DFT results

According to r²SCAN, langasite-type NbAl$_3$Sr$_3$Si$_2$O$_{14}$ (at T = 600 K) has a third-order force as a percentage of the second-order force for classical thermal displacements of 20, a percentage share of four-phonon interactions in the scattering of heat-conducting phonons of 24 and a tunnelling contribution as a percentage of thermal conductivity of 47. At the r²SCAN+U+rVV10, quasi-harmonic to first order level, tetragonal CuLiO$_2$ (I4$_1$/amd) shows an orientation-averaged CLTE at 300 K calculated with r²SCAN+U of 15.2 10⁻⁶/K, an average linear CTE (300–1000 K, r2SCAN+U) of 17.8 10⁻⁶/K, an average Grüneisen parameter at 300 K (r2SCAN+U) of 1.60 and a r2SCAN+U thermal pressure coefficient at 300 K of 6.08 MPa/K.